crystal & space group & case & functional & site-averaged isomer shift δ$_{IS}$ (rel. to Ru metal) [mm/s] \\
\hline
Ru$_5$TaZr$_2$Si$_2$ & P4/mbm, #127 & 99Ru nuclear gamma resonance (NGR) spectrum & r2SCAN & -0.22 \\
PdRu$_4$Zr$_5$ & P4/mmm, #123 & 99Ru nuclear gamma resonance (NGR) spectrum & r2SCAN & -0.01 \\